First-principles data

Task: estimate the a calculation of effective masses (r²SCAN on HSE06's structure, without spin-orbit coupling) result for Li2ThAs2 [P-3m1].
Answer: mh* along the lightest direction 0.64 m_e, hole effective mass in the heaviest direction 1.02 m_e, splitting between the top two valence bands at the VBM 0.00 eV, minimum CB to CB+1 separation ΔE_min around the CBM 0.95 eV, closest approach in energy of the top valence band to the next lower band around the VBM 0.00 eV and r2SCAN mean effective mass m* of the heavier carrier type 0.73 m_e